Calculated properties

| Compound | Space group | Method | Remark | Net magnetic moment [μB per formula unit] |
|---|---|---|---|---|
| HfW2O8 | P-3m1 | r2SCAN+U | - | 0.00 |
| Mn3MoNbP5 | Pmma, #51 | r2SCAN+rVV10 | - | 0.00 |
| Ga3Ge2MnZr3 | P-62m, #189 | r2SCAN | - | 0.00 |
| W10ZnC10 | P3m1 | r2SCAN | - | 0.00 |
| Cs4Bi2O5 | C2/m | r2SCAN+rVV10 | - | 0.00 |
| S10Sn4Y9 | Cmmm, #65 | r2SCAN | - | 0.00 |
| Nb2Cr3Fe | R-3m | optPBE-vdW | other calculations of this phase find no net moment | 1.28 |
| Ba2O4Pd | Pbam, #55 | r2SCAN | - | 0.00 |
| C3FHf2Ta3 | P-3m1, #164 | r2SCAN+rVV10 | - | 0.00 |
| CrGaO5Sr2 | Ima2, #46 | r2SCAN | - | 0.00 |
| Ni3Pt | R-3m, #166 | HSE06 | - | 2.77 |
| Al3CuPtRu | Pmm2, #25 | SCAN+rVV10 | another spin order may be lower | 1.69 |